Computed values

Li6SiS4I2 [P1] by r2SCAN meta-GGA => net moment 0.00 μB per formula unit
Pt3Hg2Bi2 [R-3m] by r2SCAN+rVV10 => total spin moment 0.00 μB/formula unit
L12 Fe3Ge by TPSS => total spin moment per formula unit 6.64 μB
MnNb2O6 [Pbcn] by r2SCAN+U => total magnetic moment 0.00 μB per formula unit
Fe2Sn(PO4)3 [R-3c] by r2SCAN+U => total spin moment per formula unit 0.00 μB
ZrTiVMn3 [P6_3mc] by r2SCAN meta-GGA => total magnetic moment 3.38 μB/formula unit
LiCd2InSe4 [Cm] by r2SCAN meta-GGA => total spin moment 0.00 μB/formula unit
Co13Ge3 [Pm-3m] by r2SCAN meta-GGA => net magnetic moment 21.69 μB per formula unit
Ra2YUO6 [I4/m] by r2SCAN+U => net magnetic moment 0.00 μB/formula unit
Ag2ZnSnS3 [Pm] by r2SCAN+rVV10 => total magnetic moment 0.00 μB/formula unit
NaTmS2 [R-3m] by HSE06 hybrid DFT (remark: other calculations of this phase find no net moment) => total spin moment 2.0 μB/formula unit
CdSiF6 [Fm-3m] by r2SCAN meta-GGA => total magnetic moment per formula unit 0.00 μB
Mn2RuGa3 [P4/mmm] by GGA-PBEsol (remark: doubtful: it relaxed to a cell whose proportions differ from the given one's by over 8%; another spin order may be lower) => net magnetic moment 4.16 μB per formula unit
Gd3BiO7 [P-1] by r2SCAN meta-GGA => net magnetic moment 0.00 μB/formula unit
Ba2SrY4O9 [R3c] by BEEF-vdW => total spin moment per formula unit 0.00 μB
Th3ON2Te2 [P-4m2] by r2SCAN+rVV10 => net magnetic moment 0.00 μB/formula unit
MgMnCu2N [P4/mmm] by LAK (remark: not the ground state) => magnetic moment 3.16 μB per formula unit
EuCd2Sb2 [P-3m1] by GGA-PBEsol => total spin moment per formula unit 6.98 μB
Sc2Ru3RhAl4 [P3m1] by r2SCAN meta-GGA => magnetic moment 0.00 μB per formula unit
La2Zn [I4/mcm] by r2SCAN meta-GGA => net moment 0.00 μB/formula unit
La2InSi2 [Pbam] by r2SCAN meta-GGA => magnetic moment per formula unit 0.00 μB
Li2Mn4Au3 [Amm2] by r2SCAN meta-GGA => net magnetic moment 0.00 μB/formula unit
CdBeO2 [I-42d] by r2SCAN meta-GGA => magnetic moment per formula unit 0.00 μB
Gd2PtGe [Amm2] by r2SCAN meta-GGA => total magnetic moment 0.03 μB per formula unit